Calculations on orthorhombic Pt2MnMg (Pmmm, orthorhombic) with DFT (LDA) yield a cell volume V (Z = 1) of 57.30 Å³.

With DFT (LDA), we obtain for orthorhombic SiMoN2H4 (Amm2, orthorhombic) a cell volume V (Z = 2) of 157.8 Å³ and a volume per atom of 9.860 Å³.

With DFT (r2SCAN), we obtain for orthorhombic Ag2GeTe2S (Cmc2_1, orthorhombic) a cell volume V of 671.0 Å³ and a number of atoms in the cell of 24.

Calculations on cubic Rh12NbHf3 (Im-3m, cubic) with DFT (r2SCAN) yield a cell volume V of 475.1 Å³, a number of formula units Z of 2 and a volume per atom of 14.85 Å³.

Calculations on orthorhombic AuK4Br3 (Cmmm, orthorhombic) with r2SCAN+rVV10 yield a cell volume V (Z = 2) of 562.6 Å³.

Calculations on monoclinic Pb15Ru8Nd4Gd (Pm, monoclinic) with PBE+U yield a cell volume V of 668.6 Å³ and a number of formula units Z of 1.

Calculations on monoclinic Zr4CO (P2/m, monoclinic) with MS0 yield a cell volume V of 99.88 Å³ and a number of formula units Z of 1.

Calculations on Ba4GeSeBr2 (P2/m) with r2SCAN+rVV10 yield a cell volume V (8 atoms) of 305.9 Å³ and a volume per atom of 38.24 Å³.

Calculations on LiLaSe2 (P21/c) with DFT (r2SCAN) yield a cell volume V (16 atoms) of 392.2 Å³.

Calculations on trigonal La2H2ClI3 (P3m1, trigonal) with rVV10 yield a cell volume V (Z = 1) of 225.9 Å³ and a volume per atom of 28.24 Å³.

Calculations on Ba2CaB2S6 (C2/m) with hybrid DFT (HSE06) yield a cell volume V of 532.8 Å³ and a number of formula units Z of 2.

Calculations on hexagonal SnCuAc (P6_3/mmc, hexagonal) with DFT (r2SCAN) yield a cell volume V (6 atoms) of 164.3 Å³ and a volume per atom of 27.39 Å³.

With PET-OMat-S (machine-learned potential), we obtain for rhombohedral SnPbS2 (R-3m, rhombohedral) a cell volume V (hexagonal axes, 12 atoms) of 312.0 Å³.

Calculations on rhombohedral PuPb2NaO6 (R3, rhombohedral) with DFT (r2SCAN) yield a cell volume V (hexagonal axes, 30 atoms) of 456.0 Å³.

Calculations on CsMn2SbBr2 (P-1) with r2SCAN+rVV10 yield a cell volume V of 1570 Å³, a number of formula units Z of 8 and a volume per atom of 32.70 Å³.

Calculations on orthorhombic PdPtGe2 (Pmn2_1, orthorhombic) with PET-MAD-S 1.6 (machine-learned potential) yield a cell volume V of 130.2 Å³ and a number of atoms in the cell of 8.